Computed values

Crystal & Symmetry & Functional & Result & experimental value \\
\hline
K2Co(CO3)2·4H2O & P21/c & r²SCAN+U+rVV10 & modulus of rigidity (G) 10.8 GPa; Young's modulus E 29.3 GPa; Poisson ratio (ν) 0.35; density 2.39 g/cm³; bulk modulus 29.3 GPa; elastic anisotropy (universal index) 1.5 & - \\
ZrVN & P4/nmm & r²SCAN & modulus of rigidity (G) 145 GPa; Young's modulus E 360 GPa & - \\
Ni2ScAsO6 & R3 & r²SCAN+U & modulus of rigidity (G) 103 GPa; Young's modulus E 264 GPa; Poisson ratio (ν) 0.28; density 5.49 g/cm³; bulk modulus 203 GPa; elastic anisotropy (universal index) 0.08 & - \\
cubic Mg6 N1 P1 Sb2 & Fm-3m & r²SCAN & modulus of rigidity (G) 45.9 GPa; Young's modulus E 113 GPa; Poisson ratio (ν) 0.23; density 3.73 g/cm³; bulk modulus 69.3 GPa; elastic anisotropy (universal index) 0.09 & - \\
6H-A phase of Ba$_3$NiSb$_2$O$_9$ & - & r²SCAN+U & modulus of rigidity (G) 54.1 GPa; Young's modulus E 141 GPa; Poisson ratio (ν) 0.30; density 6.66 g/cm³; bulk modulus 116 GPa; elastic anisotropy (universal index) 0.56 & Ba3NiSb2O9 (hexagonal elpasolite, P63mc): density = 6.64 g/cm³ \\
monoclinic Ge1 Mg4 S6 & Cc & r²SCAN & modulus of rigidity (G) 20.2 GPa; Young's modulus E 51.7 GPa; Poisson ratio (ν) 0.28; density 2.47 g/cm³; bulk modulus 38.6 GPa; elastic anisotropy (universal index) 0.30 & - \\
orthorhombic Co2 Li1 Ni1 O4 & Imma & r²SCAN+U & modulus of rigidity (G) 82 GPa; Young's modulus E 212 GPa & - \\
cubic Ba1 K1 O6 Ta1 Zr1 & F-43m & r²SCAN & modulus of rigidity (G) 111 GPa; Young's modulus E 277 GPa & - \\
trigonal C2 Cl2 Hf2 N1 Sc2 & P-3m1 & r²SCAN & modulus of rigidity (G) 38 GPa; Young's modulus E 94 GPa & - \\
tetragonal Hf2 Pd1 Ta1 & P4/mmm & r²SCAN & modulus of rigidity (G) 46.1 GPa; Young's modulus E 126 GPa; Poisson ratio (ν) 0.36; density 14.1 g/cm³; bulk modulus 152 GPa; elastic anisotropy (universal index) 3.4 & - \\
rhombohedral K1 O2 Ti1 & R-3m & r²SCAN & modulus of rigidity (G) 64 GPa; Young's modulus E 161 GPa & - \\
hexagonal Co6 Si6 Zr1 & P6/mmm & r²SCAN & modulus of rigidity (G) 144 GPa; Young's modulus E 355 GPa; Poisson ratio (ν) 0.23; density 6.65 g/cm³; bulk modulus 217 GPa; elastic anisotropy (universal index) 0.12 & - \\
rhombohedral Al6 Cu1 La2 Si4 & R-3m & r²SCAN & modulus of rigidity (G) 53.7 GPa; Young's modulus E 133 GPa; Poisson ratio (ν) 0.24; density 3.87 g/cm³; bulk modulus 84.5 GPa; elastic anisotropy (universal index) 0.29 & - \\
hexagonal Sn1 Te2 & P6$_3$mc & r²SCAN+rVV10 & modulus of rigidity (G) 12.3 GPa; Young's modulus E 32.9 GPa; Poisson ratio (ν) 0.33; density 6.53 g/cm³; bulk modulus 28.4 GPa; elastic anisotropy (universal index) 1.5 & - \\
orthorhombic Be3 Ru1 & Pmma & r²SCAN & modulus of rigidity (G) 151 GPa; Young's modulus E 357 GPa & - \\
tetragonal Ba1 Eu1 Fe2 O5 & P4/mmm & r²SCAN+U & modulus of rigidity (G) 75.6 GPa; Young's modulus E 193 GPa; Poisson ratio (ν) 0.27; density 6.75 g/cm³; bulk modulus 137 GPa; elastic anisotropy (universal index) 0.66 & - \\